Hf3SSe3Te2 (P3m1) | PET-OMAD-S (machine-learned potential) (remark: doubtful: it includes the strain energy of another functional's geometry) | ΔEf: -1.20 eV/atom
Mg5PdIn2Ga2 (P4/mbm) | r2SCAN | ΔEf: -0.21 eV/atom
CrI6Tl2 (Fm-3m) | r2SCAN+U+rVV10 | ΔEf: -0.50 eV/atom
NiTi2 (Cmcm) | SevenNet-0 (machine-learned potential) | ΔEf: -0.28 eV/atom [measured: NiTi2 (Fd-3m): formation enthalpy -20 kcal/mol (298 K)]